Computed values

Task: estimate the r2SCAN+rVV10 result for BaGeSe2 [Pmc21, No. 26].
Answer: conventional cell volume (Z = 2) 230.0 Å³

Q: What does PBE give for Mo3Ti [R-3m, No. 166]?
A: The conventional cell volume (hexagonal axes) is 190.3 Å³ and the number of atoms in the cell is 12.

Task: estimate the PET-MAD-S 1.6 (machine-learned potential) result for Pd2LaBa [P4/mmm, No. 123].
Answer: conventional cell volume (Z = 1) 107.0 Å³ and volume per atom 26.75 Å³

Task: estimate the r2SCAN result for CrMo2NbN2 [P4mm, No. 99] (remark: doubtful).
Answer: conventional cell volume (Z = 1) 72.53 Å³ and volume per atom 12.09 Å³

Q: What does HSE06 give for CdHg2ZnS4 [I-42m]?
A: The conventional cell volume is 387.0 Å³ and the number of formula units Z is 2.

Q: What does r2SCAN+rVV10 give for VFeF6 [P2/c, No. 13]?
A: The conventional cell volume (16 atoms) is 191.2 Å³.

Q: What does r2SCAN give for TiZrHfO6 [P3m1, No. 156]?
A: The conventional cell volume (Z = 1) is 92.72 Å³ and the volume per atom is 10.30 Å³.

Task: estimate the PBEsol result for 4H-Ag [P63/mmc].
Answer: conventional cell volume 66.65 Å³ and number of atoms in the cell 4

Q: What does PBEsol+D3 give for SrNa2SiO4 [I-42m, No. 121]?
A: The conventional cell volume (Z = 2) is 205.0 Å³.

Task: estimate the r2SCAN result for In2TiZr3Hf2 [Fmmm, No. 69].
Answer: conventional cell volume 681.9 Å³ and number of atoms in the cell 32

Q: What does PBEsol give for Sn2Pd7InAu2 [Cm, No. 8]?
A: The conventional cell volume (Z = 2) is 391.8 Å³ and the volume per atom is 16.32 Å³.

Task: estimate the PET-MAD-S 1.6 (machine-learned potential) result for TiO2 [P6222, No. 180].
Answer: conventional cell volume (9 atoms) 177.8 Å³ and volume per atom 19.75 Å³

Q: What does r2SCAN give for AlRuWTi [F-43m, No. 216]?
A: The conventional cell volume is 235.2 Å³ and the number of atoms in the cell is 16.

Task: estimate the r2SCAN result for In4Ca [C2/m, No. 12].
Answer: conventional cell volume 551.2 Å³ and number of atoms in the cell 20

Task: estimate the r2SCAN result for BaMgPd2 [R-3m].
Answer: conventional cell volume (hexagonal axes, Z = 3) 301.9 Å³

Task: estimate the PET-OMat-S (machine-learned potential) result for ordered Ga0.625Al0.375As [Cm, No. 8].
Answer: conventional cell volume (32 atoms) 758.6 Å³ and volume per atom 23.71 Å³

Q: What does LDA+U give for ZnO [P63mc]?
A: The conventional cell volume is 204.7 Å³, the number of formula units Z is 10 and the volume per atom is 10.23 Å³.

Task: estimate the SCAN result for GaMn4C2As [P-6m2, No. 187].
Answer: conventional cell volume (8 atoms) 89.60 Å³

Q: What does r2SCAN give for MnGe [P213, No. 198]?
A: The conventional cell volume (8 atoms) is 114.5 Å³.

Q: What does LDA give for SnCu2Ni2 [I4mm, No. 107]?
A: The conventional cell volume is 124.6 Å³ and the number of atoms in the cell is 10.

Q: What does PBEsol give for Ru5Ni [P-6m2]?
A: The conventional cell volume is 77.61 Å³, the number of atoms in the cell is 6 and the volume per atom is 12.94 Å³.

Q: What does r2SCAN give for TlGaS2O8 [P321, No. 150]?
A: The conventional cell volume (Z = 1) is 174.5 Å³ and the volume per atom is 14.54 Å³.

Task: estimate the PET-OMAD-S (machine-learned potential) result for PtRh3 [P-6m2, No. 187].
Answer: conventional cell volume 55.52 Å³, number of atoms in the cell 4 and volume per atom 13.88 Å³

Task: estimate the PET-MAD-S 1.6 (machine-learned potential) result for Ir2BaB2 [I4/mmm, No. 139].
Answer: conventional cell volume (Z = 2) 177.7 Å³